{"compound": "Sc(SeH)Se", "space_group": "Pmn21", "method": "r2SCAN+rVV10", "valence band DOS mass [m₀]": 0.59, "VB effective density of states at 300 K [per cm³]": 1.1e+19, "energy spacing of the two uppermost valence bands [eV]": 0.09}
{"compound": "SiPI", "space_group": "Pca21", "method": "r2SCAN+rVV10", "valence band DOS mass [m₀]": 2.0, "VB effective density of states at 300 K [per cm³]": 7e+19, "energy spacing of the two uppermost valence bands [eV]": 0.02}